PrPt4B (P6/mmm) by the free ion's multiplets => free f ion's effective moment at 300 K 3.6 μB
Li7Pr2C (P2/m) by the free ion's multiplets => free f ion's effective moment at 300 K 3.6 μB
Eu2PdTl (P4/mmm) by the free ion's multiplets => free f ion's effective moment at 300 K 7.9 μB